First-principles data

formula & symmetry & theory & result \\
\hline
F₆K₂Nb & No. 136 & DFT-r2SCAN & unit cell volume (18 atoms) 343.4 Å³ \\
HfO₄Sn & No. 14 & DFT-PBEsol & unit cell volume (12 atoms) 147.7 Å³ \\
AuPt₃ & No. 221 & DFT-PBE & unit cell volume (4 atoms) 64.55 Å³ \\
Ge₂O₆Sn & No. 21 & r2SCAN+rVV10 & unit cell volume 325.8 Å³; number of atoms in the cell 18 \\
LiLaS2 & P-3m1 & WC & unit cell volume 93.61 Å³; number of atoms in the cell 4 \\
CsH₂I₄K & No. 97 & DFT (LDA) & unit cell volume (16 atoms) 552.4 Å³ \\
Ag₃AuTi₄Zr₄ & No. 107 & DFT-PBEsol & unit cell volume (Z = 2) 443.2 Å³ \\
AlCaPd₂ & No. 166 & DFT-r2SCAN & unit cell volume (hexagonal axes, 12 atoms) 239.0 Å³ \\
wurtzite cadmium(II) selenide & No. 186 & DFT-PBEsol & unit cell volume 113.0 Å³; number of formula units Z 2; volume per atom 28.25 Å³ \\
NaCl-type rubidium hydride & - & DFT-PBEsol & unit cell volume 208.2 Å³; number of formula units Z 4 \\
C₅Si₃ & No. 156 & GFN1-xTB (tight binding) & unit cell volume 79.90 Å³; number of atoms in the cell 8 \\
InSc₃Se₆ & No. 187 & r2SCAN+rVV10 & unit cell volume (Z = 1) 262.3 Å³ \\
InNa₃ & No. 139 & DFT-PBEsol & unit cell volume (Z = 2) 229.1 Å³; volume per atom 28.64 Å³ \\
HfO₈Zr₃ & No. 121 & PET-OMAD-S (machine-learned potential) & unit cell volume 264.7 Å³; number of formula units Z 2 \\
Ca₂MgZn₃ & No. 194 & DFT-r2SCAN & unit cell volume 258.5 Å³; number of formula units Z 2 \\
YAlF6 & Fm-3m & DFT-PBEsol & unit cell volume 501.8 Å³; number of atoms in the cell 32 \\